Computed values

compound, space group, method, unit cell volume [Å³], number of atoms in the cell
scandium platinum silicide ScPtSi, #189, PBE, 147.9, 9
ordered Sn0.5Ge0.25Si0.25, #156, PBE, 115.2, 4